DFT results

GGA-PBEsol predicts that SnTiSr2O6 (Fm-3m) has a unit cell volume of 503.3 Å³ and a number of atoms in the cell of 40. r2SCAN meta-GGA predicts that GeMoO4 (P2_1/c) has a unit cell volume (Z = 4) of 241.0 Å³. HSE06 hybrid DFT predicts that Cs2AgWS5H (Pmm2) has a unit cell volume of 347.4 Å³ and a number of formula units Z of 1. r2SCAN meta-GGA predicts that RbKCsTiOF5 (Imm2) has a unit cell volume (20 atoms) of 421.2 Å³.